Calculated properties

| Compound | Symmetry | Method | Result | measured |
|---|---|---|---|---|
| SrPa2O6 | P-3m1 | DFT-HSE06 | theoretical min. direct gap 5.04 eV | - |
| TiNbCo6 | P-6m2 | DFT-PBEsol | lowest Γ-point phonon frequency excluding acoustic modes (imaginary reported as negative) 140.7 cm⁻¹; ab-plane electron-phonon resistivity at 300 K 17.93 μΩ-cm; phonon-limited electrical resistivity ρ_c at 300 K 16.89 μΩ-cm; electron-phonon interaction constant lambda 0.270; average distance an electron travels between collisions at 300 K 5.550 nm | - |
| boron phosphide | P-6m2 | WC | theoretical VBM–CBM gap 0.00 eV | BP (phase not stated): band gap 2.1 eV (approximate value) |
| NaB5C | Pnma | DFT-HSE06 | theoretical VBM–CBM gap 2.31 eV | - |